DFT results

| Formula | Space group | Method | Result |
|---|---|---|---|
| MnCoNi6 | Fm-3m, cubic | r2SCAN meta-GGA | largest atomic magnetic moment 3.51 Bohr magnetons; μ0M 1.31 T; magnitude of the spin polarisation of the Fermi-level density of states 64 %; energy of the lowest non-ferromagnetic order relative to the ferromagnetic state 24 meV per magnetic atom |
| Ra2VO4 | I4/mmm | r2SCAN+U | largest atomic magnetic moment 0.79 Bohr magnetons; μ0M 0.00 T; energy of the lowest non-ferromagnetic order relative to the ferromagnetic state -44 meV per magnetic atom |